- Si(110) covered by ZrC: r2SCAN with HSE06 band edges (remark: this method failed its lab check) electron barrier 0.52 eV, hole barrier 0.60 eV
- Pd(111) deposited on tetragonal GeO2(100): r2SCAN+rVV10 with HSE06 band edges (remark: this method failed a lab check: a barrier's change between two metals on one substrate) electron barrier 0.367 eV, hole barrier 3.38 eV